When the Al2Ru (001) surface (I4/mmm) is calculated with r²SCAN, the surface energy σ is 1.77 J m-2. When the ordered Sr2.5Ca0.5Zn2 (110) surface (P4/mmm) (5.4 Å thick layer) is calculated with r²SCAN, the surface energy σ is 0.52 J m-2. We ran r²SCAN on the IrFe8 (101) surface (I4/mmm) and found that its surface energy σ is 2.58 J m-2. When the Ag2SmSi2 (101) surface (I4/mmm) (terminated by a half-occupied layer of Sm, with Ag beneath) is calculated with r²SCAN, the surface energy σ is 1.37 J m-2. When the In4Rb2O7 (0001) surface (P-31m) is calculated with r²SCAN, the surface energy σ is 0.88 J m-2. When the GaSbTe (301) surface (Pnma) is calculated with r²SCAN (remark: perhaps lowered by a distortion), the surface energy σ is 0.13 J m-2. We ran GGA-PBEsol on the (110) surface of NbIrCuAl (F-43m) (8.7 Å film) and found that its surface energy σ is 2.16 J m-2. We ran r²SCAN on the Cu2BaP4 (010) surface (Fddd) (terminated by 2 P, with BaCu2 beneath) and found that its surface energy σ is 0.76 J m-2.